DFT results

| crystal | symmetry | functional | absorption of a small sphere in water (400 to 700 nm) [μm²/μm³] | absorption of a small sphere in water (700 to 1350 nm) [μm²/μm³] |
|---|---|---|---|---|
| AlGe2Y | I4/mmm | r2SCAN | 9.4 | 5.4 |
| GeHfRh | Pnma | r2SCAN | 13 | 3.9 |
| Ce2Ru2Pb | Cmmm | r2SCAN | 9.9 | 3.2 |
| Al4BaCo | Pmma | r2SCAN | 13 | 5.7 |
| Ge2InNi7 | I4/mmm | r2SCAN | 21 | 4.5 |
| HfCu9In2 | R-3m | r2SCAN | 17 | 3.2 |
| Ti4Co4Ge7 | I4/mmm | r2SCAN | 14 | 5.9 |
| GaIn3Pt4Sr2 | P-4m2 | r2SCAN | 27 | 5.1 |
| AgIn4Ni | P4/mmm | r2SCAN | 10 | 4.9 |
| Au2Ge2MgSr | P-3m1 | r2SCAN | 17 | 7.1 |
| Mg2PdSi2 | P4/mbm | r2SCAN | 11 | 5.8 |
| NP2Zr6 | C2/m | r2SCAN | 14 | 5.3 |